Calculated properties

SrTe (P63/mmc) by DFT-HSE06 => unit-cell volume (4 atoms) 152.1 Å³
NbGe<sub>6</sub> (C2) by DFT-r2SCAN => cell volume V 3185 Å³, number of formula units Z 22